Within r2SCAN+rVV10, Sn2Te3 in P-31m, No. 162 is found to have a K0 of 20 GPa.
a Pnma NiSi(001) contact on Aea2 Si2CN4(100) was studied in r2SCAN+rVV10 with HSE06 band edges (remark: this method failed a lab check: a barrier's change between two metals on one substrate), where its n-type Schottky barrier equals 3.14 eV and its p-type Schottky barrier equals 2.63 eV.
PdIrTe6 in R-3 was studied in r2SCAN+rVV10, where its ⟨V_Bader⟩(Pd) equals 18.4 Å3, its ⟨V_Bader⟩(Ir) equals 20.3 Å3 and its ⟨V_Bader⟩(Te) equals 27.2 Å3.
Within DFT (r2SCAN), the Mössbauer signal from 193Ir nuclei in Y2Rh3IrGa4 in P-4m2, No. 115 is found to have an Ir IS vs. Ir metal of 0.13 mm/s.
CuCrTe4 in P2/m, No. 10 was studied in r2SCAN+rVV10 (remark: metallic, and in good metals electrons carry most of the heat), where its Pugh's ratio B/G equals 1.56, its vl equals 3.24 km s⁻¹, its speed of sound (transverse waves) equals 1.90 km s⁻¹, its mean sound speed equals 2.11 km s⁻¹, its Debye temperature θD equals 211 K and its κph,min equals 0.44 W/m·K.
Nb2BAs in P63/mmc, No. 194 was studied in DFT (r2SCAN), where its wavelength of the reflectance dip equals 520 nm and its reflectance at the dip minimum equals 44 %.
CaRh2B2 in I4/mmm, No. 139 was studied in DFT (r2SCAN), where its DOS(EF) equals 0.087 per eV per atom.
Within rVV10, LaHI2 in R3m, No. 160 is found to have an atomic volume of 30.4 Å^3/atom.
PtLi7 in Fm-3m, No. 225 was studied in MS2 (remark: doubtful: the k-mesh, or the interpolation on it, may be too coarse), where its average DOS within approximately ±0.2 eV of the Fermi level equals 0.347 states/eV per atom.
ZrSnSe4 in Pmn21, No. 31 was studied in hybrid DFT (HSE06), where its calculated minimum direct band gap equals 0.59 eV and its calculated band gap including spin-orbit coupling equals 0.00 eV.
Ti2VSe6 in C2/m, No. 12 (on the lattice of Mo2VSe6) was studied in rev-vdW-DF2, where its calculated Eg equals 0.00 eV.
Within r2SCAN shifted to the HSE06 gap, K2Sr2UO6 in C2/m is found to have a n∞ of 1.75, a clamped-ion dielectric permittivity ε(∞) of 3.06, a n at 589 nm of 1.78, a zero-frequency electronic birefringence Δn(0) of 0.086, a refractive-index anisotropy at 589 nm of 0.094 and an Abbe value of 35.
Within DFT (r2SCAN), Sr8InSn2 in C2/m, No. 12 is found to have a calculated band gap including spin-orbit coupling of 0.00 eV.
Within DFT (r2SCAN), a Ti_Nb center in Nb6MoRu in Pm-3, No. 200 (1 in 24) is found to have an average DOS within approximately ±0.4 eV of the Fermi level of 0.966 states/eV per atom.
Within r2SCAN+rVV10, La4P3 in I-43d is found to have a calculated Eg of 0.00 eV.
Ti2CSe in P63/mmc was studied in DFT (r2SCAN), where its heat of formation equals -1.22 eV/atom.
Within DFT (r2SCAN), the (10-14) Er2NiAs2 surface in P63/mmc, No. 194 (outermost layer As, subsurface Er) is found to have an outward relaxation of surface As atoms relative to the slab center of -0.11 angstrom.
Pt12FeNi2 in I4/m, No. 87 was studied in SevenNet-0 (machine-learned potential), where its elastic tensor component C44 equals 72.72 GPa, its Poisson's ratio (Voigt–Reuss–Hill average) equals 0.406, its polycrystalline longitudinal sound velocity equals 3.854 km s⁻¹, its polycrystalline transverse sound velocity equals 1.533 km s⁻¹ and its Debye temperature derived from elastic moduli equals 210.3 K.
Within r2SCAN+rVV10, Fm-3m PbF2(110) on Fm-3m RbBr(110) is found to have a W_sep of 0.30 J m-2, a shortest interatomic distance across the interface of 2.74 angstrom and an interface dipole barrier of -0.07 eV.
Within DFT (r2SCAN), Sr2Pt3AlSi4 in P-4m2 (remark: metallic, and in good metals electrons carry most of the heat) is found to have a Pugh's ratio B/G of 2.35, a vl of 4.78 km s⁻¹, a speed of sound (transverse waves) of 2.49 km s⁻¹, a mean sound speed of 2.78 km s⁻¹, a Debye temperature θD of 314 K and a κph,min of 0.78 W/m·K.
Within DFT (r2SCAN), BaNdGaO4 in P212121, No. 19 is found to have a hole effective mass along the b axis of 2.5 m_0, a hole effective mass along [001] of 3.9 m_0 and a hole effective mass along the a axis of 7.1 m_0.
Within AM05, a P_i^0 center in wurtzite BP in P63mc, No. 186 (36-atom cell, B-rich) (remark: doubtful: it includes the strain energy of another functional's geometry) is found to have an E_form of 7.69 eV.
La2Pt3SnGe4 in P-4m2, No. 115 was studied in DFT (r2SCAN), where its n(Sn 5s) per atom summed over filled states equals 1.3, its occupied Sn 5s band centre relative to EF equals -7.94 eV, its n(Sn 5p) per atom summed over filled states equals 2.4, its occupied Sn 5p band centre relative to EF equals -4.46 eV, its n(Ge 4s) per atom summed over filled states equals 1.4 and its occupied Ge 4s band centre relative to EF equals -9.11 eV.
InAlWO6 in P-31c, No. 163 was studied in SCAN+rVV10, where its calculated Eg equals 3.01 eV.
Within DFT (r2SCAN), Ba2InV3O11 in P21/c, No. 14 is found to have an average partial charge on barium by Bader partitioning of 1.68 e, an average partial charge on indium by Bader partitioning of 2.05 e, an average partial charge on vanadium by Bader partitioning of 2.24 e and an average partial charge on oxygen by Bader partitioning of -1.10 e.
Within r2SCAN+rVV10, K3Ta2S11 in C2/c, No. 15 is found to have a me* (DOS) of 5.8 m_0, a conduction-band effective DOS at room temperature of 3.5e+20 per cm³, a CB1–CB2 separation of 0.00 eV, an effective mass of a hole (m*h) of 23 m_0, a density-of-states mass md* for holes of 8.6 m_0 and a valence-band effective DOS at room temperature of 6.3e+20 per cm³.
Within DFT (r2SCAN), Li2In2GeS6 in Cc, No. 9 (remark: signs depend on the cell's orientation) is found to have a piezoelectric strain constant d31 of 1.6 pC/N, a piezoelectric strain constant d32 of 2.3 pC/N, a piezoelectric strain constant d33 of -4.8 pC/N and a piezoelectric strain constant d35 of -2.4 pC/N.
Within DFT (r2SCAN), TlCuPaS4 in P21/m, No. 11 is found to have a bare plasma frequency ωpl of 2.50 eV, a square root of the mean-square Fermi velocity of 7.02 ×10⁵ m/s, a ρλ of 55.1 ×10⁻¹⁶ Ω m², a smallest intraband plasma frequency of 0.07 eV, a highest plasma frequency ωp in any direction of 4.33 eV and a ρλ along the most favorable axis of 18.4 ×10⁻¹⁶ Ω m².
Within PBEsol+DMFT at 600 K with a fixed double counting, FeAlB in Cmcm, No. 63 (double counting: fixed, bands: pbesol, kelvin: 600) is found to have a minimum of the magnetic-ion character at the VBM and at the CBM (DMFT, 0 if gapless or if the gap is set by a wide band) of 0.00 %.
Ga3PAsSb in C2221, No. 20 was studied in PET-OMAD-S (machine-learned potential), where its K0 equals 62 GPa.
Within DFT (r2SCAN), Hf2Au3 in P4/nmm, No. 129 is found to have a ⟨V_Bader⟩(Hf) of 14.8 Å3 and a ⟨V_Bader⟩(Au) of 21.3 Å3.
Y8Ge3Te5 in R-3m, No. 166 was studied in r2SCAN+rVV10, where its n(Y 4d) per atom summed over filled states equals 2.0, its n(Ge 4s) per atom summed over filled states equals 1.4, its occupied Ge 4s band centre relative to EF equals -8.36 eV, its n(Ge 4p) per atom summed over filled states equals 3.3, its occupied Ge 4p band centre relative to EF equals -1.92 eV and its n(Te 5s) per atom summed over filled states equals 1.6.